Calculated properties

Pr2Co2In in #141 by r2SCAN (remark: not an altermagnet) -> spin polarisation of a current along its best direction 0.00 %, largest altermagnetic splitting 0.00 eV, mean altermagnetic splitting 0.000 eV